Simulation summary

1. TlPb8O4Br9 [P4/n]: r2SCAN+rVV10 shifted to the HSE06 gap refractive index at long wavelengths 2.25, electronic permittivity 5.05, refractive index at 589 nm 2.36, birefringence at long wavelengths 0.026, birefringence at 589 nm 0.033, Abbe number 16
2. Sc2Tc [I4/mmm], (001) facet: DFT (PBEsol) work function 3.08 eV
3. Sr2CeO4 (distrontium cerate) [Pbam]: DFT (r2SCAN) shear modulus 50.0 GPa, Young's modulus 129 GPa, Poisson ratio 0.29, density 5.51 g/cm³, hydrostatic bulk modulus 101 GPa, universal anisotropy index 0.46
4. Sc2Te3 (scandium(III) telluride) [Fddd]: TPSSh theoretical smallest direct gap 0.557 eV
5. MgPdPt2O6 [Cmmm], point defect Al_{Mg}: hybrid DFT (HSE06) (remark: further charges may be stable) transition level above valence band (+1/0) 1.77 eV, transition level below conduction band (+1/0) 0.39 eV
6. Ba3CaF8 [I4/mmm], T = 300 K: DFT (r2SCAN) lattice thermal conductivity within one 100 nm grain (a) 1.7 W/(m K), lattice thermal conductivity within one 100 nm grain (b) 1.7 W/(m K), lattice thermal conductivity within one 100 nm grain (c) 1.6 W/(m K)
7. Ni2GaGe2 [Pmmn]: DFT (r2SCAN) volume 13.9 Å³ per atom
8. YPd6Ga [P4/mmm]: DFT (r2SCAN) nearest neighbours (Pd–Ga) 2.71 Å, nearest neighbours (Pd–Pd) 2.71 Å, nearest neighbours (Y–Pd) 2.86 Å
9. Y2IrSe [R-3m]: DFT (r2SCAN) plasma frequency 3.99 eV, rms Fermi velocity 5.04 ×10⁵ m/s, resistivity times mean free path 16.5 ×10⁻¹⁶ Ω m², lowest plasma frequency 3.82 eV, highest plasma frequency 4.08 eV, resistivity times mean free path along best axis 15.6 ×10⁻¹⁶ Ω m²
10. wurtzite magnesium telluride, point defect Sc_{Mg}: r2SCAN+rVV10 with HSE06 band edges zero phonon line (hole capture at charge 0) 2.45 eV, relaxation energy (hole capture at charge 0) 0.30 eV, mean phonon energy (hole capture at charge 0) 25 meV, lower bound on the Huang Rhys factor (hole capture at charge 0) 12.2, classical barrier to nonradiative capture (hole capture at charge 0) 3.87 eV, emission peak if radiative (hole capture at charge 0) 2.15 eV
11. C28H24CoN18 [P-1]: r2SCAN+rVV10 other spins edge below the valence band top 0.45 eV, other spins edge above the conduction band bottom 1.53 eV
12. BaNi3Cu2 [P6/mmm]: hybrid DFT (HSE06) elastic constant C33 187.5 GPa, elastic constant C44 46.11 GPa, Poisson's ratio (Hill average) 0.301, longitudinal speed of sound in a polycrystal 4.392 km/s, transverse speed of sound in a polycrystal 2.343 km/s, elastic Debye temperature 312.2 K
13. Nd6Si4S17 [P-1]: DFT (r2SCAN) elastic constant (C45) -1.9 GPa, elastic constant (C46) -2.1 GPa, elastic constant (C56) 4.8 GPa
14. PuOF (plutonium oxyfluoride) [P4/nmm]: r2SCAN+U energy above hull 0.0 meV/atom, density 10.18 g/cm³ [measured: PuOF (tetragonal): density 9.76 g/cm³ (293 K)]
15. SrSc2S4 [Pnma], point defect Mn_{Sc}, 4c site (0.08, 0.25, 0.9): hybrid DFT (HSE06) transition level above valence band (+1/0) 0.40 eV, transition level below conduction band (+1/0) 1.93 eV, transition level above valence band (0/-1) 0.73 eV, transition level below conduction band (0/-1) 1.60 eV
16. Hf5ZrZn6 [Immm]: DFT (r2SCAN) theoretical band gap with spin-orbit coupling 0.00 eV
17. NaInSe2 [P-3m1], -2% equibiaxial strain in (0001): DFT (PBEsol) (remark: without LO-TO splitting) top optical phonon 217 cm⁻¹
18. Sr2AmRuO6 [P21/c], 99Ru Mössbauer spectrum: DFT (r2SCAN) isomer shift against Ru metal (Ru) -0.19 mm/s, quadrupole coupling (Ru) 0.38 mm/s, field gradient Vzz (Ru) 4.89 ×10²¹ V/m², field gradient's asymmetry (Ru) 0.80
19. Y5As4Te [Immm]: r2SCAN+rVV10 states at the Fermi level per eV per atom of its element (Y 4d) 0.31, states at the Fermi level per eV per atom of its element (As 4s) 0.001, states at the Fermi level per eV per atom of its element (As 4p) 0.054, states at the Fermi level per eV per atom of its element (Te 5s) 0.001, states at the Fermi level per eV per atom of its element (Te 5p) 0.041
20. Mo15Sn2Se19 [R-3c]: DFT (PBEsol) volume 21.3 Å³ per atom
21. La4Bi3Te [I4/mmm]: r2SCAN+rVV10 volume 35.7 Å³ per atom
22. NiFe2Ti3(PO4)6 [P1]: r2SCAN+U other spins edge below the valence band top 0.89 eV, other spins edge above the conduction band bottom 0.02 eV
23. CuCrTe2 [R-3m], under 4 GPa: DFT (PBEsol) volume 23.3 Å³ per atom
24. Sr2PaO4 [Pbam]: DFT (r2SCAN) mean Bader charge (Sr) 1.56 e, mean Bader charge (Pa) 2.58 e, mean Bader charge (O) -1.42 e